First-principles data

When AgNbS2 (P63/mmc) is calculated with r2SCAN+rVV10, the unit cell volume is 151.0 Å³, the number of atoms in the cell is 8 and the volume per atom is 18.87 Å³.